Calculated properties

When Hf2BBi in P63/mmc is calculated with r²SCAN, the unit cell volume is 153.7 Å³ and the number of formula units Z is 2.

We ran HSE06 on TiV₂Mn in Immm, #71 and found that its volume of the conventional unit cell is 104.2 Å³ and its number of atoms in the cell is 8.

When YLi2B2C in I4/mmm is calculated with AM05, the volume of the unit cell is 151.3 Å³ and the number of formula units Z is 2.

We ran r²SCAN on Cd₂HgSe₂Te in P3m1, #156 and found that its conventional cell volume is 186.6 Å³ and its number of formula units Z is 1.

We ran PET-OMAD-S (machine-learned potential) on Sr2FeH6 in Fm-3m and found that its volume of the unit cell (Z = 4) is 394.8 Å³.

We ran rVV10 on C₁₀H₉N₃ in P-1, #2 and found that its cell volume is 428.2 Å³ and its number of formula units Z is 2.

We ran HSE06+D3 on AlSCl in P-1, #2 and found that its volume of the conventional unit cell (Z = 2) is 152.0 Å³.

When HfAuMg₂ in F-43m, #216 is calculated with PBEsol, the volume of the conventional unit cell is 300.6 Å³, the number of formula units Z is 4 and the volume per atom is 18.79 Å³.

When NiCuAl2 in P-6m2 is calculated with EAM (force field) (remark: doubtful: it relaxed to a cell whose proportions differ from the given one's by over 8%), the volume of the unit cell is 56.21 Å³ and the number of atoms in the cell is 4.

When GeTi₃O₈ in R3m, #160 is calculated with rigid-ion Morse (force field), the volume of the unit cell (hexagonal axes) is 814.8 Å³ and the number of atoms in the cell is 36.

We ran r²SCAN on W₂₃Rh₄₈Ge in Pm, #6 and found that its cell volume V is 1027 Å³ and its number of atoms in the cell is 72.

We ran GFN1-xTB (tight binding) on SnSi2 in Fm-3m and found that its conventional cell volume is 261.8 Å³ and its number of formula units Z is 4.

When ZnCdSn₂As₄ in I-4, #82 is calculated with PBEsol+D3(BJ)+U, the unit cell volume is 408.8 Å³ and the number of formula units Z is 2.

We ran PBE on Cd2SSe in Cm and found that its unit cell volume is 670.1 Å³ and its number of formula units Z is 6.

We ran r²SCAN on Mg₂ZnS₃ in Cc, #9 and found that its unit cell volume (Z = 4) is 518.9 Å³.

We ran BEEF-vdW on Hf₂ZrTe₄SSe in Cm, #8 and found that its unit-cell volume is 553.8 Å³, its number of formula units Z is 2 and its volume per atom is 30.77 Å³.

When Ru₃IrO₈ in Cmmm, #65 is calculated with PBE, the unit cell volume (Z = 2) is 257.3 Å³.

We ran PBEsol on ZrSiS in P4/nmm and found that its unit-cell volume is 99.42 Å³ and its number of formula units Z is 2.

When Ta₂NbW₃C₃ in P3m1, #156 is calculated with PET-OMat-S (machine-learned potential), the unit cell volume is 120.0 Å³ and the number of formula units Z is 1.

When TaVN2 in Imm2 is calculated with PBE, the conventional cell volume is 158.2 Å³ and the number of atoms in the cell is 16.

We ran PBEsol on Ta₄Al₂CN in P-31m, #162 and found that its volume of the unit cell (Z = 3) is 334.8 Å³.

When Ca₅Ni₂P in I4/mcm, #140 is calculated with r²SCAN, the unit cell volume (32 atoms) is 783.0 Å³.

We ran r2SCAN+rVV10 on (H₃O)CdI₂Cl in P-3m1, #164 and found that its volume of the conventional unit cell (16 atoms) is 344.2 Å³.

We ran HISS on Ag₂SiS₃ in Cc, #9 and found that its volume of the conventional unit cell (Z = 4) is 512.4 Å³.

When Sn₃GeSe₄ in P4/mmm, #123 is calculated with r²SCAN, the unit cell volume is 208.1 Å³ and the number of formula units Z is 1.

We ran r2SCAN+U on MnFeCrO₄ in P4₁22, #91 and found that its unit cell volume is 306.6 Å³, its number of formula units Z is 4 and its volume per atom is 10.95 Å³.

When CdMnSe₂ in P3m1, #156 is calculated with LDA, the cell volume (Z = 1) is 102.4 Å³.

When Sc₂Rh₅Ir in Pbam, #55 is calculated with r²SCAN, the conventional cell volume (Z = 2) is 237.3 Å³.

We ran r²SCAN on Nb6FeRu5 in C2/m and found that its unit-cell volume is 374.4 Å³, its number of atoms in the cell is 24 and its volume per atom is 15.60 Å³.

We ran HSE06 on InAl3As4 in P3m1 and found that its unit cell volume is 193.3 Å³ and its number of atoms in the cell is 8.

When Tm3NbO7 in Cm is calculated with PBE, the unit-cell volume (22 atoms) is 287.3 Å³.

We ran PET-MAD-S 1.6 (machine-learned potential) on B1 GaSb and found that its unit cell volume is 189.1 Å³, its number of atoms in the cell is 8 and its volume per atom is 23.63 Å³.